formula  space group  case  theory  remark  result
CaY2ZrO6  R3  Y vacancy, site 3a at 0 0 0.72, in the growth that favours it most  r²SCAN with HSE06 band edges  -  formation energy with Fermi level at valence band top (charge +1) 4.63 eV; formation energy with Fermi level at valence band top (charge 0) 5.73 eV; formation energy with Fermi level at valence band top (charge -2) 8.55 eV; formation energy with Fermi level at valence band top (charge -3) 10.47 eV
Sr<sub>2</sub>Zn<sub>2</sub>O<sub>2</sub>SeS  P3m1, no. 156  missing Zn atom, 1c site (2/3, 1/3, 0.26), most favorable growth conditions for the defect  r²SCAN with HSE06 band edges  -  formation energy with Fermi level at valence band top (charge -2) 5.16 eV
BaNiO2  Cmcm  interstitial H, in the growth that favours it most  r²SCAN with HSE06 band edges  further charges may be stable  formation energy with Fermi level at valence band top (charge +1) 0.03 eV; formation energy with Fermi level at valence band top (charge -1) 2.69 eV
MgZn3Se4  I-42m  Mg on Zn's site, site 4d at 0 0.5 0.25, in the growth that favours it most  r²SCAN with HSE06 band edges  -  formation energy with Fermi level at valence band top (charge 0) 0.01 eV
Sr<sub>2</sub>ZnP<sub>2</sub>  Cmc2<sub>1</sub>, no. 36  Tb atom occupying a Sr lattice site, 4a position (0, 0.03, 0), optimal growth conditions for forming this defect  r²SCAN+rVV10 with HSE06 band edges  -  formation energy with Fermi level at valence band top (charge +1) -0.44 eV; formation energy with Fermi level at valence band top (charge 0) 1.08 eV
CuGa<sub>2</sub>AsS<sub>2</sub>  I-4m2, no. 119  O atom occupying an As lattice site, growth conditions most conducive to defect formation  r²SCAN with HSE06 band edges  -  formation energy with Fermi level at valence band top (charge -1) 2.04 eV
La<sub>3</sub>Mo<sub>4</sub>O<sub>16</sub>F  P-1, no. 2  missing La atom, 2i, frac. coords. 0.11 0.16 0.24, growth conditions minimizing the defect's E<sub>form</sub>  r²SCAN with HSE06 band edges  -  formation energy with Fermi level at valence band top (charge +2) 1.82 eV; formation energy with Fermi level at valence band top (charge +1) 2.98 eV; formation energy with Fermi level at valence band top (charge 0) 5.19 eV; formation energy with Fermi level at valence band top (charge -1) 7.19 eV; formation energy with Fermi level at valence band top (charge -3) 11.08 eV
ZnGa<sub>4</sub>As<sub>4</sub>S  R3m, no. 160  N atom occupying a S lattice site, growth conditions most conducive to defect formation  r²SCAN with HSE06 band edges  -  formation energy with Fermi level at valence band top (charge 0) 1.47 eV; formation energy with Fermi level at valence band top (charge -1) 1.51 eV
ordered Mg<sub>0.25</sub>Cd<sub>0.75</sub>Se  P-43m, no. 215  In atom occupying a Cd lattice site, growth conditions most conducive to defect formation  r²SCAN+rVV10 with HSE06 band edges  -  formation energy with Fermi level at valence band top (charge +1) -1.40 eV; formation energy with Fermi level at valence band top (charge 0) 0.61 eV
α-zinc pyrovanadate  -  Mn atom occupying a Zn lattice site, growth conditions most conducive to defect formation  r²SCAN with HSE06 band edges  -  formation energy with Fermi level at valence band top (charge +3) -3.44 eV; formation energy with Fermi level at valence band top (charge +2) -3.46 eV; formation energy with Fermi level at valence band top (charge +1) -2.47 eV
CsSbPo2  P21/c  Cs vacancy, in the growth that favours it most  r²SCAN+rVV10 with HSE06 band edges  -  formation energy with Fermi level at valence band top (charge +1) 0.65 eV; formation energy with Fermi level at valence band top (charge -1) 1.39 eV
ordered Ga<sub>0.75</sub>Al<sub>0.25</sub>P  I-42m, no. 121  missing Al atom, growth conditions most conducive to defect formation  r²SCAN with HSE06 band edges  further charges may be stable  formation energy with Fermi level at valence band top (charge +3) 1.26 eV; formation energy with Fermi level at valence band top (charge +2) 1.86 eV; formation energy with Fermi level at valence band top (charge +1) 2.32 eV; formation energy with Fermi level at valence band top (charge -1) 4.66 eV; formation energy with Fermi level at valence band top (charge -2) 5.47 eV; formation energy with Fermi level at valence band top (charge -3) 7.02 eV
Sr<sub>3</sub>W<sub>2</sub>O<sub>9</sub>  C2/c, no. 15  Tb atom occupying a Sr lattice site, 4e (0, 0.24, 0.25), under optimal growth conditions for forming this defect  r²SCAN with HSE06 band edges  further charges may be stable  formation energy with Fermi level at valence band top (charge +1) -2.61 eV; formation energy with Fermi level at valence band top (charge 0) 0.96 eV
Cu<sub>3</sub>P<sub>4</sub>S<sub>3</sub>Br<sub>3</sub>  Pnma, no. 62  missing Br atom, Wyckoff position 8d at (0.2, 0.05, 0.84), chemical potentials set by the host's decomposition phases  r²SCAN with HSE06 band edges  -  formation energy with Fermi level at valence band top (charge +1) 0.64 eV; formation energy with Fermi level at valence band top (charge 0) 3.28 eV; formation energy with Fermi level at valence band top (charge -1) 4.35 eV
BaAgScS3  Pnma  S vacancy, site 4c at 0.11 0.25 0.86, in the growth that favours it most  r²SCAN with HSE06 band edges  further charges may be stable  formation energy with Fermi level at valence band top (charge +2) 0.75 eV; formation energy with Fermi level at valence band top (charge +1) 1.30 eV; formation energy with Fermi level at valence band top (charge 0) 1.66 eV
AlF<sub>3</sub> (aluminium trifluoride)  P4/nmm, no. 129  Ge atom occupying an Al lattice site, 2c site (0.25, 0.25, 0.09), most favorable growth conditions for this defect  r²SCAN with HSE06 band edges  -  formation energy with Fermi level at valence band top (charge +1) -4.40 eV; formation energy with Fermi level at valence band top (charge -1) 7.28 eV
CaIn2F8  C2/m  Ca on In's site, in the growth that favours it most  r²SCAN with HSE06 band edges  further charges may be stable  formation energy with Fermi level at valence band top (charge 0) 2.03 eV; formation energy with Fermi level at valence band top (charge -1) 3.98 eV
BaGe<sub>4</sub>O<sub>9</sub> (barium tetragermanate)  P321, no. 150  Fe atom occupying a Ge lattice site, 1a position (0, 0, 0), optimal growth conditions for forming this defect  r²SCAN with HSE06 band edges  further charges may be stable  formation energy with Fermi level at valence band top (charge -1) 3.56 eV; formation energy with Fermi level at valence band top (charge -2) 8.77 eV
Tc<sub>3</sub>Se<sub>4</sub>I  P2<sub>1</sub>/c, no. 14  missing Se atom, 4e (0.3, 0.6, 0.26), under optimal growth conditions for forming this defect  r²SCAN+rVV10 with HSE06 band edges  -  formation energy with Fermi level at valence band top (charge +1) 1.48 eV; formation energy with Fermi level at valence band top (charge 0) 1.77 eV
Ba<sub>3</sub>Sr<sub>4</sub>O<sub>7</sub>  Immm, no. 71  missing Sr atom, 4i, frac. coords. 0 0 0.43, growth conditions minimizing the defect's E<sub>form</sub>  r²SCAN with HSE06 band edges  further charges may be stable  formation energy with Fermi level at valence band top (charge -1) 2.71 eV; formation energy with Fermi level at valence band top (charge -2) 3.38 eV
Sc2In4O9  P-3c1  Cl on O's site, site 12g at 0.04 0.36 0.92, in the growth that favours it most  r²SCAN with HSE06 band edges  further charges may be stable  formation energy with Fermi level at valence band top (charge 0) 2.89 eV
olivine-type calcium thiosilicate  -  Si-on-S antisite, Wyckoff position 8d at (0.17, 0.54, 0.27), chemical potential limit that minimizes the defect formation energy  r²SCAN with HSE06 band edges  further charges may be stable  formation energy with Fermi level at valence band top (charge -2) 10.24 eV
YPSe<sub>3</sub>S  P-1, no. 2  F atom occupying a Se lattice site, 2i, frac. coords. 0.08 0.04 0.73, growth conditions minimizing the defect's E<sub>form</sub>  r²SCAN+rVV10 with HSE06 band edges  -  formation energy with Fermi level at valence band top (charge +1) 0.51 eV; formation energy with Fermi level at valence band top (charge 0) 1.32 eV; formation energy with Fermi level at valence band top (charge -1) 2.52 eV
AgCuS (copper silver sulfide)  Cmcm, no. 63  P atom occupying a S lattice site, growth conditions most conducive to defect formation  r²SCAN with HSE06 band edges  -  formation energy with Fermi level at valence band top (charge 0) 1.48 eV; formation energy with Fermi level at valence band top (charge -1) 1.53 eV
Sr3B6O11F2  P21  O vacancy, site 2a at 0.31 0.02 0.69, in the growth that favours it most  r²SCAN with HSE06 band edges  further charges may be stable  formation energy with Fermi level at valence band top (charge +2) -5.39 eV; formation energy with Fermi level at valence band top (charge +1) -1.46 eV; formation energy with Fermi level at valence band top (charge 0) 1.77 eV
Ba<sub>5</sub>Ta<sub>4</sub>O<sub>15</sub>  P-3m1, no. 164  Ti atom occupying a Ta lattice site, Wyckoff 2d, x = 1/3, y = 2/3, z = 0.9, chemical potentials most favourable to this defect  r²SCAN with HSE06 band edges  -  formation energy with Fermi level at valence band top (charge -1) 2.15 eV; formation energy with Fermi level at valence band top (charge -2) 6.19 eV
CdZnTe2  P3m1  Cd vacancy, in the growth that favours it most  r²SCAN+rVV10 with HSE06 band edges  -  formation energy with Fermi level at valence band top (charge +2) 2.08 eV; formation energy with Fermi level at valence band top (charge 0) 1.88 eV; formation energy with Fermi level at valence band top (charge -1) 1.89 eV; formation energy with Fermi level at valence band top (charge -2) 2.31 eV
LaMg<sub>2</sub>NbN<sub>4</sub>  Pmn2<sub>1</sub>, no. 31  O atom occupying a N lattice site, 4b site (0.22, 0.66, 0.61), under growth conditions most favorable to the defect  r²SCAN with HSE06 band edges  further charges may be stable  formation energy with Fermi level at valence band top (charge +1) -1.45 eV; formation energy with Fermi level at valence band top (charge 0) 1.52 eV; formation energy with Fermi level at valence band top (charge -1) 5.16 eV
HgCd<sub>2</sub>O<sub>3</sub>  R-3m, no. 166  Cd self-interstitial, atomic chemical potentials pinned by the products of host decomposition  r²SCAN with HSE06 band edges  further charges may be stable  formation energy with Fermi level at valence band top (charge 0) 3.81 eV
anatase titanium(IV) oxide  -  F interstitial, growth conditions most conducive to defect formation  r²SCAN with HSE06 band edges  -  formation energy with Fermi level at valence band top (charge +1) 0.22 eV; formation energy with Fermi level at valence band top (charge 0) 3.13 eV; formation energy with Fermi level at valence band top (charge -1) 4.59 eV
HfS<sub>3</sub> (hafnium trisulphide)  P2<sub>1</sub>/m, no. 11  F atom occupying a S lattice site, 2e (0.74, 0.25, 0.45), under optimal growth conditions for forming this defect  r²SCAN+rVV10 with HSE06 band edges  further charges may be stable  formation energy with Fermi level at valence band top (charge +1) 0.32 eV; formation energy with Fermi level at valence band top (charge 0) 2.19 eV
ilmenite-type zinc tin trioxide  R-3, no. 148  Ce atom occupying a Zn lattice site, growth conditions most conducive to defect formation  r²SCAN with HSE06 band edges  further charges may be stable  formation energy with Fermi level at valence band top (charge +2) -4.69 eV